crystal, symmetry, functional, result
triclinic LiBaBiI₃Cl₃, #1, SevenNet-l3i5 (machine-learned potential), unit cell volume (Z = 1) 331.1 Å³; volume per atom 36.79 Å³
tetragonal cobalt nickel silicide CoNiSi₄, #123, r²SCAN, unit cell volume 75.84 Å³; number of formula units Z 1
tetragonal cesium calcium iodide Cs₂CaI₄, #139, r²SCAN, unit cell volume 725.1 Å³; number of formula units Z 2; volume per atom 51.80 Å³
rhombohedral La₂CBr₂, #166, r²SCAN+rVV10, "unit cell volume (hexagonal axes, Z = 3) 422.1 Å³"